DFT results

Within HSE06, ferroelectric perovskite cadmium titanium oxide [Pna2_1, #33] is found to have a unit-cell volume of 219.8 Å³ and a number of formula units Z of 4. Within r2SCAN+D3(BJ)-ATM, Be3CdZn2Te6 [P3m1, #156] is found to have a volume of the unit cell of 314.4 Å³ and a number of atoms in the cell of 12. Within PET-OMat-S (machine-learned potential), SrZnSi [P6_3/mmc, #194] is found to have a volume of the unit cell (Z = 2) of 145.6 Å³ and a volume per atom of 24.26 Å³. Within PBEsol, Zr4GaCo [I422, #97] is found to have a conventional cell volume of 222.4 Å³ and a number of atoms in the cell of 12. Within PBEsol, HfNbC [Cm, #8] is found to have a unit cell volume (Z = 6) of 265.5 Å³. Within vdW-DF-cx, wurtzite InP [P63mc] is found to have a cell volume V (4 atoms) of 104.7 Å³. Within r2SCAN+D4, bismuth zinc titanate [P2, #3] is found to have a unit cell volume (10 atoms) of 188.9 Å³. Within MACE-MPA-0 (machine-learned potential), Sr2BiNbO6 [P4/mmm, #123] is found to have a conventional cell volume of 155.6 Å³, a number of atoms in the cell of 10 and a volume per atom of 15.56 Å³. EuNiIn5 [P4/mmm, #123] was studied in BEEF-vdW, where its unit cell volume equals 171.6 Å³, its number of formula units Z equals 1 and its volume per atom equals 24.52 Å³. Ac2MnO5 [Pnma, #62] was studied in r2SCAN+rVV10, where its volume of the conventional unit cell equals 426.9 Å³ and its number of formula units Z equals 4. PtZn7Ni [Fmm2, #42] was studied in HSEsol, where its cell volume V equals 484.7 Å³, its number of formula units Z equals 4 and its volume per atom equals 13.46 Å³. Sn4PbSe5 [I4/m, #87] was studied in SOGGA, where its unit-cell volume equals 527.0 Å³ and its number of formula units Z equals 2. Y6Ga2N [Fm-3m, #225] was studied in MACE-MPA-0 (machine-learned potential), where its conventional cell volume (Z = 4) equals 870.9 Å³. Within r2SCAN, Ba3In2(AsO4)4 [P21/c] is found to have a conventional cell volume (50 atoms) of 751.5 Å³. Within r2SCAN, Eu2Ge [Pnma, #62] is found to have a volume of the conventional unit cell of 357.6 Å³, a number of formula units Z of 4 and a volume per atom of 29.80 Å³. Within PET-OMat-S (machine-learned potential), ordered K0.5Na0.5I [R-3m, #166] is found to have a volume of the unit cell (hexagonal axes, 12 atoms) of 483.4 Å³.